| Formula | Space group | Method | Result |
|---|---|---|---|
| Ba₂Pt₄ZnGa₃ | P4̄m2, no. 115 | r2SCAN | unit-cell volume 209.1 Å³; number of atoms in the cell 10 |
| Co₂Ni₅Al | P4/mmm, no. 123 | r2SCAN | unit-cell volume (8 atoms) 86.56 Å³ |
| cubic SrSnO3 | Pm-3m | WC | unit-cell volume 68.52 Å³; number of atoms in the cell 5 |
| ScPb₂TaO₆ | I4/m, no. 87 | PBEsol | unit-cell volume (20 atoms) 263.6 Å³ |
| LiY₃Mn₃Ge₂ | P6̄2m, no. 189 | r2SCAN | unit-cell volume 183.4 Å³; number of atoms in the cell 9 |
| Li₂PbGeSe₂S₂ | Fmm2, no. 42 | r2SCAN+SOC | unit-cell volume 716.9 Å³; number of atoms in the cell 32 |
| Ba₅Bi₂O₂ | P4/mmm, no. 123 | LDA | unit-cell volume (9 atoms) 289.3 Å³ |
| La3IrPd2 | Cmmm | r2SCAN | unit-cell volume (Z = 4) 578.2 Å³ |